Calculated properties

When GdNiGa₄ (space group Cmcm) is calculated with DFT-r2SCAN, the Ga 4s orbital occupancy per atom is 1.1, the occupied Ga 4s band centre relative to EF is -6.59 eV, the Ga 4p orbital occupancy per atom is 2.1 and the occupied Ga 4p band centre relative to EF is -3.70 eV.

We ran DFT-r2SCAN on Cr2Cu3Sb4 (space group P63/mmc) and found that its Sb 5p orbital occupancy per atom is 3.6 and its occupied Sb 5p band centre relative to EF is -3.78 eV.

We ran r²SCAN+rVV10 on InGaS₃ (space group Cmc2₁) and found that its In 5s orbital occupancy per atom is 0.9, its barycentre of the filled part of the In 5s band referenced to the valence band edge Ev is -5.80 eV, its In 5p orbital occupancy per atom is 1.5, its Ga 4s orbital occupancy per atom is 1.0, its barycentre of the filled part of the Ga 4s band referenced to the valence band edge Ev is -7.07 eV and its Ga 4p orbital occupancy per atom is 1.7.

When Ba₃TlBr (space group P2₁/m) is calculated with r²SCAN+rVV10, the Br 4p orbital occupancy per atom is 5.8 and the occupied Br 4p band centre relative to EF is -5.68 eV.

When Tl₂Zr(PO₄)₂ (space group P3̄) is calculated with DFT-r2SCAN, the Tl 6s orbital occupancy per atom is 1.9, the barycentre of the filled part of the Tl 6s band referenced to the valence band edge Ev is -2.29 eV, the Tl 6p orbital occupancy per atom is 0.4, the barycentre of the filled part of the Tl 6p band referenced to the valence band edge Ev is -2.68 eV, the Zr 4d orbital occupancy per atom is 1.7 and the barycentre of the filled part of the Zr 4d band referenced to the valence band edge Ev is -3.95 eV.

When C₄H₁₂Cl₂PdS₂ (space group P2₁/c) is calculated with r²SCAN+rVV10, the Pd 4d orbital occupancy per atom is 8.9, the barycentre of the filled part of the Pd 4d band referenced to the valence band edge Ev is -1.68 eV, the C 2p orbital occupancy per atom is 3.4, the H 1s orbital occupancy per atom is 0.6, the barycentre of the filled part of the H 1s band referenced to the valence band edge Ev is -5.18 eV and the S 3p orbital occupancy per atom is 4.0.

When La₃CoGe₃ (space group C2/m) is calculated with DFT-r2SCAN, the Ge 4s orbital occupancy per atom is 1.4, the occupied Ge 4s band centre relative to EF is -8.30 eV, the Ge 4p orbital occupancy per atom is 2.9 and the occupied Ge 4p band centre relative to EF is -2.28 eV.

When YNiIr₂B (space group P4/mmm) is calculated with DFT-r2SCAN, the B 2p orbital occupancy per atom is 2.7 and the occupied B 2p band centre relative to EF is -5.19 eV.